Simulation summary

Formula  Theory  Remark  ΔE (vs. R-3m phase) [meV atom⁻¹]
bcc elemental bismuth  WC  doubtful: it includes the strain energy of another functional's geometry  89.02